Calculated properties

[r2SCAN with HSE06 band edges] orthorhombic MgCaB14 in Imma, orthorhombic, Ca vacancy (V(Ca)): emission linewidth at 300 K for electron capture by the 0 charge state = 0.41 eV
[r2SCAN with HSE06 band edges] monoclinic YSrF5 in C2/c, monoclinic, La dopant on a Sr site (La(Sr)): photoluminescence linewidth at 300 K for recombination of a valence-band hole with the defect in charge state 0 = 0.78 eV
[r2SCAN with HSE06 band edges] orthorhombic Sc2KF7 in Cmmm, orthorhombic, K vacancy (V(K)) (remark: further charges may be stable): emission linewidth at 300 K for electron capture by the 0 charge state = 1.03 eV
[DD-RSH-CAM] wurtz-stannite MgCu2SiSe4, Al dopant on a Mg site (Al(Mg)): photoluminescence linewidth at 300 K for recombination of a valence-band hole with the defect in charge state 0 = 0.32 eV